Computed values

formula, space group, case, theory, longitudinal elastic constant cl (input to AMSET) [GPa]
Mg1 O4 Te1, No. 14, "temperature: 900, bands: hse06, carriers: holes, doping: 19", strained cells' stresses (r2SCAN+rVV10), 282
Al1 Ga18 In1 N20, No. 25, "temperature: 300, bands: hse06, carriers: holes, doping: 19", strained cells' stresses (r2SCAN), 339
ordered Hg0.2Cd0.8Te, No. 160, -, strained cells' stresses (r2SCAN+rVV10), 61
Mg3SbAs, P3m1, "temperature: 600, bands: hse06, carriers: electrons, doping: 19", strained cells' stresses (r2SCAN+rVV10), 72
SrTa8O14, Pbam, -, strained cells' stresses (r2SCAN), 361
Cu2 Si1 Te3, No. 36, "temperature: 900, bands: hse06, carriers: holes, doping: 19", strained cells' stresses (r2SCAN), 96
ordered In0.25Al0.75Sb, No. 215, -, strained cells' stresses (r2SCAN+rVV10), 93
Al2 Mo1 O6, No. 136, -, strained cells' stresses (r2SCAN), 415
ZnSb2, Pna21, "temperature: 600, bands: hse06, carriers: electrons, doping: 19", strained cells' stresses (r2SCAN+rVV10), 80
cinnabar-type HgSe, -, -, strained cells' stresses (r2SCAN+rVV10), 44
Ag1 Ga2 Na1 O4, No. 164, "temperature: 900, bands: hse06, carriers: electrons, doping: 19", strained cells' stresses (r2SCAN), 218